DFT results

Calculations on NdIrSi3 (I4mm) with r²SCAN (remark: 4f moments left out) yield a magnetic moment per formula unit of 0.00 μB.

Calculations on Mg2CoPtCu4 (I4/mmm, No. 139) with WC (remark: not the ground state) yield a magnetic moment of 0.96 μB/formula unit.

With r²SCAN, we obtain for beta-FeB (Pnma) a net magnetic moment of 2.05 μB per formula unit.

Calculations on CrVF5 (C2/c, No. 15) with PBE+U yield a magnetic moment per formula unit of 0.00 μB.

With r²SCAN, we obtain for Mn4GeAs (P4mm, No. 99) a magnetic moment of 0.00 μB/formula unit.

With r²SCAN, we obtain for zirconium(I) chloride (ZrCl) (R-3m, No. 166) a total spin moment of 0.00 μB per formula unit.

Calculations on Ni16Sn15MoO48 (P1, No. 1) with r²SCAN+U (remark: the magnetic order is undecided) yield a total spin moment per formula unit of 18.00 μB.

With r²SCAN, we obtain for KNiSbBr2Cl4 (C2, No. 5) (remark: another spin order may be lower) a total spin moment of 2.00 μB per formula unit.